Simulation summary

MoNi in Pmma; HSE06; lowest optical phonon frequency at Γ (imaginary shown as negative): 52.27 cm^-1
rhombohedral Pd1 S6 Ti3 in #148; r2SCAN; ΔH<sub>f</sub>: -1.4 eV per atom
rhombohedral Cr1 Ge1 Te3 in #148; r²SCAN+rVV10; G: 18.9 GPa; tensile modulus: 46.9 GPa; Poisson ratio (ν): 0.24; density ρ: 5.95 g/cc; bulk modulus (K): 24.7 GPa; universal anisotropy factor A<sub>U</sub>: 3.5; vs expt.: density 6.091 g/cm³ (trigonal, 293 K, calculated from X-ray cell), bulk modulus 48 GPa (298 K, Birch-Murnaghan fit with pressure derivative 4, high-pressure XRD)
tetragonal Be1 Se2 Zn1 in #122, [110], [001] shear strain component = +1.5%; HSE06; theoretical E<sub>g</sub>^dir: 3.564 eV
monoclinic Ba4 Ca2 Sr3 in #12; r2SCAN; magnetic moment: 0.0 μ_B/atom
monoclinic S1 Se1 Si1 in #14, Al<sub>Si</sub> center; r²SCAN+rVV10 with HSE06 band edges; number of unpaired spins in charge state +1: 0.00; number of unpaired spins in charge state 0: 1; number of unpaired spins in charge state -1: 0.00
hexagonal Ir3 Mo1 in #194; r2SCAN; electric field gradient V<sub>zz</sub> at Mo: -2.06 ×10²¹ V/m²; EFG asymmetry parameter η at the Mo site: 0.00; absolute value of eQV_zz/h at the molybdenum nucleus: 1.10 MHz; highest NQR transition frequency for Mo: 0.329 MHz
orthorhombic La2 Ni1 Rh2 Si3 in #38; r2SCAN; ⟨q<sub>Bader</sub>⟩(La): 1.52 e; ⟨q<sub>Bader</sub>⟩(Ni): -0.72 e; ⟨q<sub>Bader</sub>⟩(Rh): -0.94 e; ⟨q<sub>Bader</sub>⟩(Si): -0.15 e
monoclinic Au2 Ba1 Ge1 S2 Se2 in #5; HSE06 + SOC; relaxation-time-normalized electrical conductivity of the undoped crystal along its most conductive axis at 900 K: 0.0012 ×10¹⁸ per Ω m s; undoped electrical conductivity over relaxation time along the second principal axis at 900 K: 0.0010 ×10¹⁸ per Ω m s; smallest eigenvalue of the σ/τ tensor at zero doping and 900 K: 0.00080 ×10¹⁸ per Ω m s
InRhVO6 in P-1; r2SCAN; ΔH<sub>f</sub>: -1.7 eV per atom
cubic Al7 Cu16 Dy6 in #225; r2SCAN; ΔH<sub>f</sub>: -0.4 eV per atom
ZnInGaO4 in R3m, La on Zn's site, in the growth that favours it most; r²SCAN with HSE06 band edges (remark: further charges may be stable); defect formation enthalpy with the Fermi energy at midgap: 0.24 eV
tetragonal In3 Sc12 Zn1 in #123; r2SCAN; ⟨q<sub>Bader</sub>⟩(Zn): -2.34 e; ⟨q<sub>Bader</sub>⟩(In): -2.43 e
monoclinic Cl6 F1 H2 La3 in #8; HSE06+D3(BJ) (remark: doubtful); directionally averaged hole effective mass (harmonic mean): 4.734 mₑ
Mn3Co3Si2 in R3m; r²SCAN + SOC; spin magnetization μ₀M: 1.04 T
orthorhombic Ca1 Se3 Sn2 in #71; r2SCAN; longest Se bond length in the first coordination shell: 3.052 Å
Sr2CrVO6 in Fm-3m, at 300 K; r²SCAN+U; lattice component of thermal conductivity (κ<sub>l</sub>): 9.1 W m-1 K-1; isotopically pure lattice thermal conductivity: 9.2 W m-1 K-1; lattice thermal conductivity of a polycrystal with 100 nm grains: 6.8 W m-1 K-1; thermal diffusivity due to phonons: 3.2 mm²/s; C<sub>V</sub>/V: 2.88 MJ/(m³ K); anharmonic phonon linewidth as a percentage of phonon frequency (weighted by heat capacity): 2.2
triclinic C<sub>10</sub>H<sub>10</sub>O<sub>4</sub>S<sub>2</sub> in #2, 4 GPa; SCAN; directionally averaged hole effective mass (harmonic mean): 1.214 mₑ
orthorhombic Na1 Nb3 O8 in #72; HSE06; theoretical E<sub>g</sub>^dir: 3.85 eV; theoretical E<sub>g</sub> (with SOC): 3.79 eV
ScPt5Ge in P4/mmm; r2SCAN (remark: metallic, and in good metals electrons carry most of the heat); B/G ratio: 2.45; longitudinal speed of sound: 4.49 km/s; transverse elastic wave velocity v<sub>t</sub>: 2.31 km/s; average elastic wave velocity v<sub>m</sub>: 2.59 km/s; Debye temp.: 305 K; κ<sub>min</sub>: 0.79 W m-1 K-1
trigonal Ba1 Br6 Cs1 Sb1 in #149; LDA (remark: doubtful: it relaxed to a cell whose proportions differ from the given one's by over 8%); ΔH<sub>f</sub>: -1.7 eV per atom
Sn3Se2S in Immm; r²SCAN+rVV10; elastic stiffness C11: 99.9 GPa; elastic stiffness C12: 13.0 GPa; elastic stiffness C13: 60.1 GPa; elastic stiffness C22: 146 GPa; elastic stiffness C23: 12.2 GPa; elastic stiffness C33: 99.3 GPa
tetragonal Ge1 S5 Sr4 in #87; PET-MAD-S 1.6 (machine-learned potential); shear modulus (VRH average): 35.05 GPa; polycrystalline Young's modulus (Hill): 86.13 GPa; stiffness matrix element C11: 113.7 GPa; stiffness matrix element C12: 27.13 GPa; stiffness matrix element C13: 17.26 GPa; stiffness matrix element C33: 125.6 GPa
triclinic Bi12 F5 O16 in #2; r2SCAN; total spin magnetic moment with spin-orbit coupling: 1.00 μB per formula unit